DFT results

crystal & symmetry & measured & method & result \\
\hline
Tl2U3HfO12 & R-3m & - & r2SCAN shifted to the HSE06 gap + SOC & refractive index n (λ → ∞) 2.03; high-frequency dielectric constant ε∞ 4.10; n at 589 nm 2.09; long-wavelength refractive-index anisotropy 0.016; birefringence at a wavelength of 589 nm 0.003; Abbe no. 21 \\
AcCa2NaO4 & I4/mmm & - & r2SCAN shifted to the HSE06 gap + SOC & refractive index n (λ → ∞) 1.84; high-frequency dielectric constant ε∞ 3.39; n at 589 nm 1.87; long-wavelength refractive-index anisotropy 0.006; birefringence at a wavelength of 589 nm 0.007; Abbe no. 40 \\
ordered SnSe1.5S0.5 & Pm & - & r2SCAN+rVV10 shifted to the HSE06 gap & refractive index n (λ → ∞) 2.96; high-frequency dielectric constant ε∞ 8.78; n at 589 nm 3.56; long-wavelength refractive-index anisotropy 0.095; birefringence at a wavelength of 589 nm 0.212; lowest photon energy with direct absorption coefficient α_dir ≥ 1 μm⁻¹ 1.94 eV \\
AsHg2O7V & Cm & - & r2SCAN shifted to the HSE06 gap & refractive index n (λ → ∞) 2.07; high-frequency dielectric constant ε∞ 4.27; n at 589 nm 2.14; long-wavelength refractive-index anisotropy 0.141; birefringence at a wavelength of 589 nm 0.165; Abbe no. 18 \\
Ag3O4P & I-42m & Ag3O4P (cubic H2_1, P-43n): refractive index 1.975 (at 589 nm) & r2SCAN shifted to the HSE06 gap & refractive index n (λ → ∞) 1.91; high-frequency dielectric constant ε∞ 3.65; n at 589 nm 1.99; long-wavelength refractive-index anisotropy 0.004; birefringence at a wavelength of 589 nm 0.012; lowest photon energy with direct absorption coefficient α_dir ≥ 1 μm⁻¹ 2.39 eV \\
BaCaO6SbY & F-43m & - & r2SCAN shifted to the HSE06 gap & refractive index n (λ → ∞) 1.90; high-frequency dielectric constant ε∞ 3.63; n at 589 nm 1.94; Abbe no. 42; lowest photon energy with direct absorption coefficient α_dir ≥ 1 μm⁻¹ 6.00 eV; theoretical offset of the absorption onset above the band gap 0.71 eV \\
AsF5Sr & Pbcm & - & r2SCAN shifted to the HSE06 gap & refractive index n (λ → ∞) 1.57; high-frequency dielectric constant ε∞ 2.48; n at 589 nm 1.59; long-wavelength refractive-index anisotropy 0.058; birefringence at a wavelength of 589 nm 0.061; Abbe no. 53 \\
KNaSe3 & Cmc21 & - & r2SCAN+rVV10 shifted to the HSE06 gap & refractive index n (λ → ∞) 2.54; high-frequency dielectric constant ε∞ 6.46; n at 589 nm 2.88; long-wavelength refractive-index anisotropy 0.930; birefringence at a wavelength of 589 nm 1.312; lowest photon energy with direct absorption coefficient α_dir ≥ 1 μm⁻¹ 1.79 eV \\